Simulation summary

When trigonal HfSe2(0001) on chalcopyrite AgAlTe2(101) is calculated with r2SCAN+rVV10, the W_sep is 0.19 J/m2, the minimum atom–atom distance between film and substrate is 3.59 Å and the interface dipole Δ is 0.11 eV.
When orthorhombic MgSiN2(010) on orthorhombic FeP2(010) is calculated with r2SCAN+rVV10, the W_sep is 1.96 J/m2, the minimum atom–atom distance between film and substrate is 1.69 Å and the interface dipole Δ is -1.71 eV.
We ran r2SCAN+rVV10 on monoclinic CuAl(11-2) on cubic LaNi2(110) and found that its W_sep is 3.04 J/m2, its minimum atom–atom distance between film and substrate is 2.27 Å and its ΔΦ (CuAl relative to LaNi2) is 1.61 eV.
When bcc Na(110) on tetragonal Mo5Ge3(110), coincidence cell 3 is calculated with r2SCAN+rVV10, the W_sep is 1.44 J/m2, the minimum atom–atom distance between film and substrate is 2.79 Å and the ΔΦ (Na relative to Mo5Ge3) is -1.92 eV.
When tetragonal Mo2B(001) on tetragonal TiAl(001) is calculated with r2SCAN+rVV10, the W_sep is 5.93 J/m2, the minimum atom–atom distance between film and substrate is 2.42 Å and the ΔΦ (Mo2B relative to TiAl) is 0.47 eV.
We ran r2SCAN+rVV10 on hexagonal InGaO3(0001) on spinel Mg2GeO4(111) and found that its W_sep is 2.61 J/m2, its minimum atom–atom distance between film and substrate is 1.81 Å and its interface dipole Δ is -2.58 eV.
When hexagonal TaB2(0001) on orthorhombic YFeO3(110) is calculated with r2SCAN+rVV10 (remark: this method failed a lab check: work of separation), the W_sep is 2.73 J/m2.
We ran r2SCAN+rVV10 on triclinic In4Sn3O12(001) on rhombohedral Y6WO12(10-11) and found that its W_sep is 3.40 J/m2, its minimum atom–atom distance between film and substrate is 2.05 Å and its interface dipole Δ is 2.53 eV.
We ran r2SCAN+rVV10 on cubic HfO2(111) on tetragonal YPO4(100) and found that its W_sep is 1.34 J/m2, its minimum atom–atom distance between film and substrate is 2.07 Å and its interface dipole Δ is -0.37 eV.
When bcc Nb(110) on rhombohedral LiNbO3(11-20) is calculated with r2SCAN+rVV10 (remark: this method failed a lab check: work of separation), the W_sep is 2.64 J/m2.
We ran r2SCAN+rVV10 on Ag(111) on Al-terminated Ti2AlN(0001) (211 MAX type) and found that its W_sep is 2.40 J/m2, its metal–substrate work of adhesion Wa (not exceeding 2σ_metal) is 2.40 J/m2, its θc is 20 degrees and its interlayer distance at the interface is 2.24 Å.
We ran r2SCAN+rVV10 on cubic TiW(111) [bcc (111)] on hexagonal BN(0001) (remark: this method failed a lab check: work of separation) and found that its W_sep is 0.566 J/m2.
When Cr(110) on Na2O(111) (antifluorite structure) is calculated with r2SCAN+rVV10 (remark: this method failed a lab check: a work of adhesion's change between two substrates), the W_sep is 0.540 J/m2, the metal–substrate work of adhesion Wa (not exceeding 2σ_metal) is 0.543 J/m2 and the θc is 146 degrees.
We ran r2SCAN+rVV10 on hexagonal CrSb(0001) on orthorhombic Ag5SbS4(110) (remark: this method failed a lab check: work of separation) and found that its W_sep is 1.86 J/m2.
We ran r2SCAN+rVV10 on pyrochlore Gd2Ti2O7(100) on orthorhombic CaSO4(010) and found that its W_sep is 0.92 J/m2, its minimum atom–atom distance between film and substrate is 2.19 Å and its interface dipole Δ is 0.19 eV.
When cubic ZrN(100) on rock-salt ErAs(100) is calculated with r2SCAN+rVV10, the W_sep is 1.21 J/m2, the minimum atom–atom distance between film and substrate is 2.77 Å and the ΔΦ (ZrN relative to ErAs) is -1.94 eV.
When cubic FeNi3(111) on rhombohedral NiTiO3(0001) is calculated with r2SCAN+rVV10 (remark: this method failed a lab check: work of separation), the W_sep is 1.60 J/m2.
When hexagonal MoS2(0001) on rhombohedral Al2O3(0001) is calculated with r2SCAN+rVV10, the W_sep is 0.47 J/m2, the minimum atom–atom distance between film and substrate is 2.79 Å and the interface dipole Δ is -0.60 eV.
When Pbam Bi2Al4O9(010) on I-42d CuGaS2(101) is calculated with r2SCAN+rVV10, the W_sep is 0.347 J/m2, the minimum atom–atom distance between film and substrate is 1.87 Å and the interface dipole Δ is -1.44 eV.
When hexagonal CuI(10-10) on monoclinic Bi2Se3O10(100) is calculated with r2SCAN+rVV10, the W_sep is 0.255 J/m2, the minimum atom–atom distance between film and substrate is 2.16 Å and the interface dipole Δ is 0.0666 eV.
When Pnma Cs2S(101) on R-3m Bi2Se3(0001) is calculated with r2SCAN+rVV10, the W_sep is 0.249 J/m2, the minimum atom–atom distance between film and substrate is 3.38 Å and the interface dipole Δ is -2.19 eV.
We ran r2SCAN+rVV10 on cubic KCl(110) on tetragonal CuGaS2(110) and found that its W_sep is 0.380 J/m2, its minimum atom–atom distance between film and substrate is 2.40 Å and its interface dipole Δ is -2.08 eV.
We ran r2SCAN+rVV10 on bcc W(110) on hexagonal In2Se3(10-10) (remark: this method failed a lab check: work of separation) and found that its W_sep is 2.31 J/m2.
We ran r2SCAN+rVV10 on hexagonal Ti(0001) on hexagonal TiB2(10-11) and found that its W_sep is 4.91 J/m2, its minimum atom–atom distance between film and substrate is 2.29 Å and its ΔΦ (Ti relative to TiB2) is 0.03 eV.
When Fm-3m CaF2(111) on I4/mmm CaO2(001) is calculated with r2SCAN+rVV10, the W_sep is 0.560 J/m2, the minimum atom–atom distance between film and substrate is 2.33 Å and the interface dipole Δ is 0.141 eV.
When rhombohedral Zr3O(11-23) on cubic InP(110) is calculated with r2SCAN+rVV10 (remark: this method failed a lab check: work of separation), the W_sep is 2.77 J/m2.
When monoclinic B4C(010) on monoclinic YNbO4(010) is calculated with r2SCAN+rVV10, the W_sep is 1.59 J/m2, the minimum atom–atom distance between film and substrate is 1.42 Å and the interface dipole Δ is 0.38 eV.
We ran r2SCAN+rVV10 on tetragonal Fe2B(001) on cubic ZrC(100), coincidence cell 2 and found that its W_sep is 2.70 J/m2, its minimum atom–atom distance between film and substrate is 1.58 Å and its ΔΦ (Fe2B relative to ZrC) is 1.57 eV.
We ran r2SCAN+rVV10 on hexagonal Re(10-10) on tetragonal Nb5Se4(110) and found that its W_sep is 2.47 J/m2, its minimum atom–atom distance between film and substrate is 2.53 Å and its ΔΦ (Re relative to Nb5Se4) is 1.02 eV.
When Sn(100) on Pb-ended PbTiO3(100) (tetragonal perovskite structure) is calculated with r2SCAN+rVV10 (remark: this method failed a lab check: a work of adhesion's change between two substrates), the W_sep is 0.46 J/m2, the metal–substrate work of adhesion Wa (not exceeding 2σ_metal) is 0.46 J/m2 and the θc is 103 degrees.
When orthorhombic RuAs2(010) on rhombohedral La4Ti3O12(01-12) is calculated with r2SCAN+rVV10, the W_sep is 0.818 J/m2, the minimum atom–atom distance between film and substrate is 1.79 Å and the interface dipole Δ is 2.54 eV.
We ran r2SCAN+rVV10 on orthorhombic LaOS(201) on cubic GaSb(110) and found that its W_sep is 0.70 J/m2, its minimum atom–atom distance between film and substrate is 1.88 Å and its interface dipole Δ is -1.23 eV.